CeB4 (cerium tetraboride) in No. 127
functional: r2SCAN+rVV10
net magnetic moment μ: 0.03 μB/atom

MnV2O6 in Pbcn
functional: DFT-r2SCAN
net magnetic moment μ: 0.56 μB/atom

FeCoNi2 in Cmmm
functional: DFT-r2SCAN
net magnetic moment μ: 1.56 μB/atom

Mo4Fe4GeSi3 in Pmn21
functional: DFT-PBEsol
net magnetic moment μ: 0.00 μB/atom

LiWN2 in No. 194
functional: DFT-PBEsol
net magnetic moment μ: 0.00 μB/atom

CeYb(PO4)2 in C2
functional: r2SCAN+U
net magnetic moment μ: 0.00 μB/atom

NaYb(CO3)2 in Pmc21
functional: DFT-r2SCAN
net magnetic moment μ: 0.00 μB/atom

K4MgCrMo2O12 in P-3
functional: DFT-r2SCAN
net magnetic moment μ: 0.00 μB/atom

LiFeS2 in No. 160
functional: DFT-r2SCAN
net magnetic moment μ: 0.00 μB/atom

MgTa2O6 in Pbcn
functional: PBE0
net magnetic moment μ: 0.00 μB/atom

K3ThU2O9 in No. 156
functional: r2SCAN+U
net magnetic moment μ: 0.07 μB/atom

VPt6Al in P4/mmm
functional: DFT-r2SCAN
net magnetic moment μ: 0.00 μB/atom

NaNbO3 (sodium niobium oxide) in No. 160
functional: DFT-r2SCAN
net magnetic moment μ: 0.00 μB/atom

SmIr2Si2 in I4/mmm
functional: LDA (VWN)
net magnetic moment μ: 1.14 μB/atom

MnFe2Ni3 in Amm2, (010) surface, 6.9 Å film
functional: DFT-PBEsol
net magnetic moment μ: 1.72 μB/atom

NaPtVO5 in No. 15
functional: DFT-r2SCAN
net magnetic moment μ: 0.02 μB/atom

ZnSiAs2 (zinc silicon diarsenide) in No. 26
functional: DFT-r2SCAN
net magnetic moment μ: 0.00 μB/atom

EuBi3O4Cl4 in Pmm2
functional: r2SCAN+rVV10
net magnetic moment μ: 0.50 μB/atom

Li2TiAs2 in No. 164
functional: r2SCAN+rVV10
net magnetic moment μ: 0.00 μB/atom

VP2 (vanadium diphosphide) in No. 140
functional: DFT-r2SCAN
net magnetic moment μ: 0.00 μB/atom

RhCu9Al8 in No. 164
functional: DFT-r2SCAN
net magnetic moment μ: 0.00 μB/atom

Ba7Ir2O13 in No. 5
functional: DFT-r2SCAN
net magnetic moment μ: 0.00 μB/atom

Ba2FeTaO6 (barium iron tantalate) in No. 123, +1.6% biaxial strain parallel to (001), zero out-of-plane strain
functional: r2SCAN+rVV10
remark: not the ground state
net magnetic moment μ: 0.49 μB/atom

Fe3Co2Ir4 in No. 12
functional: DFT-r2SCAN
net magnetic moment μ: 0.00 μB/atom

Fe9Ge in No. 5
functional: DFT-r2SCAN
net magnetic moment μ: 2.44 μB/atom

TiMnCoPt in No. 47
functional: DFT-PBEsol
net magnetic moment μ: 0.85 μB/atom

Ba5Hg in No. 12
functional: DFT-r2SCAN
net magnetic moment μ: 0.00 μB/atom

RbFeScS3 in Cmcm
functional: DFT-r2SCAN
net magnetic moment μ: 0.00 μB/atom

TiNi4Si2 in No. 136
functional: DFT-r2SCAN
net magnetic moment μ: 0.00 μB/atom

CaCu3Cr2Sb2O12 in No. 201
functional: r2SCAN+U
net magnetic moment μ: 0.15 μB/atom

FePd2Se6 in No. 12
functional: r2SCAN+rVV10
net magnetic moment μ: 0.00 μB/atom

BiMn2InO6 in No. 146
functional: r2SCAN+U
net magnetic moment μ: 0.80 μB/atom